First-principles data

monoclinic YGdBr$_{3}$ in C2/m
functional: r2SCAN+rVV10
unit-cell volume: 598.2 Å³
number of atoms in the cell: 20

Zr2N2O in P21/m
functional: r2SCAN
unit-cell volume: 127.9 Å³
number of formula units Z: 2

NaNbV2O8 in C2/m
functional: r2SCAN+rVV10
unit-cell volume: 332.4 Å³
number of atoms in the cell: 24
volume per atom: 13.85 Å³

orthorhombic BiInO$_{3}$ (bismuth indate) in Pnma
functional: r2SCAN+rVV10
unit-cell volume: 271.8 Å³
number of atoms in the cell: 20

rhombohedral GaAgPdBa in R3m
functional: optPBE-vdW
unit-cell volume (hexagonal axes): 308.1 Å³
number of atoms in the cell: 12

Au5Sn in P-1
functional: PBEsol
unit-cell volume: 107.7 Å³
number of atoms in the cell: 6

orthorhombic Hg$_{8}$SeTe$_{7}$ in Pmm2
functional: HISS
unit-cell volume: 540.8 Å³
number of formula units Z: 1

trigonal ordered Ga$_{0.5}$Al$_{0.5}$P in P3m1
functional: LDA
unit-cell volume: 79.48 Å³
number of atoms in the cell: 4